scheelite-type SrCrO₄ was studied in r²SCAN, where its volume of the conventional unit cell equals 331.9 Å³, its number of formula units Z equals 4 and its volume per atom equals 13.83 Å³.
Within r²SCAN, Ba3In2O5Se (P4/mmm) is found to have a volume of the conventional unit cell of 208.7 Å³ and a number of atoms in the cell of 11.
Within r²SCAN+U, CdV2O4 (I41/a) is found to have a volume of the conventional unit cell (28 atoms) of 330.4 Å³ and a volume per atom of 11.80 Å³.
hexagonal Hf₆Sn₂As (P6̄2m) was studied in HSE06, where its volume of the conventional unit cell (9 atoms) equals 189.1 Å³ and its volume per atom equals 21.02 Å³.
double perovskite Cs2AgSbCl6 (Fm-3m) was studied in HSE06, where its volume of the conventional unit cell (Z = 4) equals 1256 Å³.
orthorhombic FrP₅ (Pmc2₁) was studied in r²SCAN+rVV10, where its volume of the conventional unit cell (24 atoms) equals 658.8 Å³.
Within HSE06, triclinic Cs₂KRbIn₄O₄ (P1) is found to have a volume of the conventional unit cell (12 atoms) of 321.3 Å³.
Within MACE-MPA-0 (machine-learned potential), tetragonal V₇Cu (I4/mmm) is found to have a volume of the conventional unit cell (Z = 2) of 209.7 Å³ and a volume per atom of 13.10 Å³.
vacancy-ordered double perovskite Rb₂PdBr₆ was studied in BEEF-vdW, where its volume of the conventional unit cell (36 atoms) equals 1267 Å³.
Nb3Mo3RuIr (Pmm2) was studied in HSEsol, where its volume of the conventional unit cell (Z = 1) equals 124.8 Å³.
Within PET-OMAD-S (machine-learned potential), trigonal HgSbP (P3m1) is found to have a volume of the conventional unit cell (Z = 1) of 69.50 Å³.
Within r²SCAN, orthorhombic MnPd₁₄Zn (Amm2) is found to have a volume of the conventional unit cell (Z = 2) of 475.2 Å³.
Within GGA-PBEsol, triclinic Pd₅Se (P1̄) is found to have a volume of the conventional unit cell (6 atoms) of 89.60 Å³.
Within r²SCAN, orthorhombic EuPtGa (Pnma) is found to have a volume of the conventional unit cell (Z = 4) of 248.9 Å³.
monoclinic Ru₂GeSi (P2₁) was studied in GGA-PBE, where its volume of the conventional unit cell equals 111.6 Å³ and its number of formula units Z equals 2.
Within LDA, tetragonal AgAl₃Bi₂Se₂ (P4̄m2) is found to have a volume of the conventional unit cell of 216.4 Å³ and a number of formula units Z of 1.
Within r²SCAN, MnNiZnGa (F-43m) is found to have a volume of the conventional unit cell (16 atoms) of 207.0 Å³ and a volume per atom of 12.94 Å³.
ScVGe2 (Pmn21) was studied in PET-OMat-S (machine-learned potential), where its volume of the conventional unit cell equals 134.9 Å³ and its number of atoms in the cell equals 8.
hexagonal ZrTaSi (P6̄2m) was studied in PET-OMAD-S (machine-learned potential), where its volume of the conventional unit cell equals 158.3 Å³ and its number of formula units Z equals 3.
antifluorite Be₂Si was studied in GGA-PBEsol, where its volume of the conventional unit cell (Z = 4) equals 146.8 Å³.
Within r²SCAN+rVV10, triclinic C₁₆H₁₆N₂O₅Zn (P1̄) is found to have a volume of the conventional unit cell of 763.2 Å³, a number of atoms in the cell of 80 and a volume per atom of 9.540 Å³.
Within PET-OMat-S (machine-learned potential), tetragonal VTa₂MoSi₈ (P4/mmm) is found to have a volume of the conventional unit cell (12 atoms) of 167.9 Å³.
Within r²SCAN, rhombohedral Cr2Se3 (R-3) is found to have a volume of the conventional unit cell (hexagonal axes) of 614.4 Å³ and a number of atoms in the cell of 30.
monoclinic In₄Ga₂P₃As₃ (Cm) was studied in GGA-PBEsol, where its volume of the conventional unit cell equals 596.5 Å³ and its number of atoms in the cell equals 24.
triclinic BiB₃S₆ (P1) was studied in r²SCAN, where its volume of the conventional unit cell (10 atoms) equals 175.1 Å³ and its volume per atom equals 17.51 Å³.
Within TM, α-Sn (Fd-3m) is found to have a volume of the conventional unit cell (8 atoms) of 274.8 Å³ and a volume per atom of 34.34 Å³.
InBiSe2 (R-3m) was studied in PET-OMat-S (machine-learned potential), where its volume of the conventional unit cell (hexagonal axes, Z = 3) equals 354.2 Å³.
Within r²SCAN, monoclinic PdPtNi₄B₂ (Pm) is found to have a volume of the conventional unit cell (Z = 1) of 82.67 Å³ and a volume per atom of 10.33 Å³.
Within GGA-PBEsol, cubic VSi₂ (Fm3̄m) is found to have a volume of the conventional unit cell (Z = 4) of 182.3 Å³.
Within rSCAN, rhombohedral Mg₂YAsO₆ (R3) is found to have a volume of the conventional unit cell (hexagonal axes) of 324.1 Å³ and a number of atoms in the cell of 30.
Within GGA-PBEsol, rhombohedral BaTiO₃ (R3m) is found to have a volume of the conventional unit cell (hexagonal axes, 15 atoms) of 190.4 Å³ and a volume per atom of 12.70 Å³.
Within BEEF-vdW, monoclinic Ru₂Co₂Al₇ (C2/m) is found to have a volume of the conventional unit cell of 312.2 Å³ and a number of formula units Z of 2.